Calculated properties

With r2SCAN+rVV10, we obtain for NaTl₂PSe₄ in I4̄2m an electron mass (in the ab plane) of 0.79 m_e and an electron mass (along c) of 1.2 m_e. Calculations on Rb₂KReO₄ in I4̄ with r2SCAN yield an electron mass (in the ab plane) of 2.2 m_e and an electron mass (along c) of 10 m_e. Calculations on KB21H18 in C2 with r2SCAN yield an electron mass (at 15° from the normal to the ab plane) of 1.4 m_e and an electron mass (along b) of 24 m_e. With r2SCAN, we obtain for AgCdF4 in I4/mcm an electron mass (in the ab plane) of 25 m_e and an electron mass (along c) of 35 m_e. With r2SCAN, we obtain for KF₂ in C2 an electron mass (along a) of 42 m_e. Calculations on TlPaTeO₆ in P3̄1c with r2SCAN yield an electron mass (in the ab plane) of 28 m_e and an electron mass (along c) of 17 m_e. With r2SCAN+rVV10, we obtain for CsLaSiS₄ in P2₁/m an electron mass (along b) of 1.1 m_e, an electron mass (at 9° from a) of 1.6 m_e and an electron mass (at 9° from the normal to the ab plane) of 3.6 m_e. With r2SCAN+rVV10, we obtain for CuOsBr₆ in C2/m an electron mass (along b) of 2.1 m_e and an electron mass (at 2° from c) of 5.0 m_e. Calculations on C₁₅H₁₅FN₄O₄ in P1̄ with r2SCAN+rVV10 yield an electron mass (at 23° from [111]) of 2.1 m_e, an electron mass (at 11° from c) of 3.8 m_e and an electron mass (at 8° from [1−10]) of 5.2 m_e. With r2SCAN+U, we obtain for CoFeCrO₄ in Imma an electron mass (along b) of 6.4 m_e, an electron mass (along c) of 11 m_e and an electron mass (along a) of 13 m_e. Calculations on SrCe₂PN₅ in I4/mcm with r2SCAN yield an electron mass (in the ab plane) of 11 m_e and an electron mass (along c) of 8.5 m_e. Calculations on K₂NbO₂F₃ in Pnma with r2SCAN yield an electron mass (along b) of 0.50 m_e.